- cubic GaAs, nitrogen substitutional on arsenic complexed with a tellurium substitutional on arsenic: DFT-HSE06 (remark: the host may rearrange around N_As–Te_As(-1); at or just beyond a band edge in HSE06) (1+/1−) CTL above the VBM 1.35 eV, (1+/1−) CTL below the CBM 0.00 eV